Calculated properties

Calculations on Bi at infinite dilution in monoclinic Ca2RuO4 (dicalcium ruthenate) (P2_1/c, No. 14) with r2SCAN meta-GGA (remark: it replaces Ca) yield an enthalpy of solution at saturation of 0.51 eV and a misfit volume ΔV of 5.3 Å³ per solute atom.

Calculations on Al at infinite dilution in tetragonal TmMn12 (I-4m2, No. 119) with r2SCAN meta-GGA (remark: it replaces Mn) yield an enthalpy of solution at saturation of 0.15 eV and a misfit volume ΔV of -1.4 Å³ per solute atom.

With r2SCAN meta-GGA, we obtain for a dilute Ge solute in η-AuSn4 (Ccce) (remark: it replaces Sn) an enthalpy of solution at saturation of 0.41 eV and a misfit volume ΔV of -6.9 Å³ per solute atom.

With r2SCAN meta-GGA, we obtain for Nb at infinite dilution in cubic HfTi3N4 (Pm-3m, No. 221) (remark: it replaces Hf) an enthalpy of solution at saturation of 0.05 eV and a misfit volume ΔV of -2.1 Å³ per solute atom.